NpPt5Si in P4/mmm; r2SCAN; average net Bader charge per Np atom: 1.69 e; average net Bader charge per Pt atom: -0.63 e; average net Bader charge per Si atom: 1.47 e
Rb₃Sr₂PaO₆ in C2/m, No. 12; r2SCAN; average net Bader charge per Rb atom: 0.81 e; average net Bader charge per Sr atom: 1.57 e; average net Bader charge per Pa atom: 2.83 e; average net Bader charge per O atom: -1.40 e
IrPdCuSn in F4̄3m, No. 216; r2SCAN; average net Bader charge per Ir atom: -0.88 e; average net Bader charge per Pd atom: -0.35 e; average net Bader charge per Cu atom: 0.28 e; average net Bader charge per Sn atom: 0.94 e